Simulation summary

According to PBEsol, TiCo4Ir (space group F-43m, No. 216) has a unit cell volume (Z = 4) of 282.1 Å³. At the SCAN+rVV10 level, Te4AsP3I4 (space group P3m1, No. 156) shows a unit cell volume of 363.4 Å³ and a number of formula units Z of 1. According to r2SCAN+U, KCoO2 (space group Pna21) has a unit cell volume of 244.8 Å³, a number of atoms in the cell of 16 and a volume per atom of 15.30 Å³. According to r2SCAN, La13Mg2 (space group P-1, No. 2) has a unit-cell volume of 534.8 Å³ and a number of atoms in the cell of 15. At the r2SCAN level, Al35MoN36 (space group P3m1, No. 156) shows a conventional cell volume (Z = 1) of 755.3 Å³. At the vdW-DF level, Li2BiNbO6 (space group R-3) shows a cell volume V (hexagonal axes) of 370.0 Å³ and a number of formula units Z of 3. At the r2SCAN+rVV10 level, PuP2S6 (space group P42/m, No. 84) shows a volume of the unit cell of 454.7 Å³ and a number of atoms in the cell of 18. According to r2SCAN+rVV10, Fe2Cl7 (space group P-31m) has a cell volume (Z = 1) of 241.1 Å³ and a volume per atom of 26.79 Å³. According to PBEsol, ordered Mg0.25Zn0.75Se0.75Te0.25 (space group R3m, No. 160) has a conventional cell volume (hexagonal axes) of 594.1 Å³ and a number of atoms in the cell of 24. At the r2SCAN level, Y4Zr3ScP4 (space group C2/m) shows a unit cell volume (Z = 2) of 500.4 Å³ and a volume per atom of 20.85 Å³. At the r2SCAN+rVV10 level, BaPd2Bi2 (space group P21/m, No. 11) shows a unit cell volume of 260.9 Å³ and a number of atoms in the cell of 10. At the r2SCAN level, Al3O3(PO4) (space group P31m) shows a unit cell volume (11 atoms) of 127.4 Å³. At the LDA level, Sr2Ca2Mg2P2BiSb (space group Cm, No. 8) shows a conventional cell volume of 545.3 Å³ and a number of atoms in the cell of 20. At the r2SCAN level, CoFe5N6 (space group C2, No. 5) shows a conventional cell volume of 257.5 Å³ and a number of formula units Z of 2. At the r2SCAN level, LiP2 (space group P21/c, No. 14) shows a cell volume V of 222.7 Å³ and a number of atoms in the cell of 12. According to PBE+D3(BJ), TlGaSeTe (space group R3m, No. 160) has a volume of the conventional unit cell (hexagonal axes) of 359.6 Å³ and a number of atoms in the cell of 12.